DFT results

With TM, we obtain for PuGa3 [Pm-3m] a net moment per formula unit of 0.00 μB.